Simulation summary

tetragonal Au2Er(110) surface in I4/mmm by r²SCAN (remark: on (110), C next to Er, O to Au and Er) => E_FS(CO2 dissociation, adjacent fragments, r²SCAN) 0.34 eV
cubic Si in Ia-3, uniaxial strain ∥ [001]: +1.5% by modified Tersoff (force field) => frequency of the lowest Γ-point optical mode (negative values denote imaginary frequencies) 109.9 cm-1
cubic Y2BaO4 in Fd-3m by r²SCAN => electronic contribution to the dielectric constant 3.65, ionic part of the relative permittivity 11.2, optical refractive index 1.91, Δn 0.000, R (below E_g) 0.098, electronic polarizability 13.8 Å³ per formula unit
tetragonal NiCo14Ir in P4/mmm by PBEsol => near-Fermi-level density of states (DOS, window half-width ≈ 0.4 eV) 1.221 states/eV per atom, spin polarisation near the Fermi level -48.35 %, max. atomic spin moment m_s 1.768 μB
monoclinic MoVNaO6 in Cm by r²SCAN shifted to the HSE06 gap => index of refraction at 589 nm for light polarized 5° from the c-axis 2.08, refractive index n_b at 589 nm 2.09, refractive index at 589 nm nearly parallel to a* 2.32
MgCrF6 in R-3 by r²SCAN => max. atomic spin moment m_s 1.728 μB
NaCl-type BiTm by r²SCAN => temperature coefficient of resistivity at room temperature 0.35 % per K, electrical resistivity at 77 K 5.1 uOhm cm, 300 K resistivity of a 8 nm line along the most conductive of the three axes 95 uOhm cm, current-weighted electron mean free path at room temperature 29 nm, Drude relaxation time at room temperature 38 fs, electronic contribution to the thermal conductivity at room temperature (Wiedemann–Franz law) 28 W/m-K
orthorhombic MgS2 in Pnnm by r²SCAN => calculated band gap 2.36 eV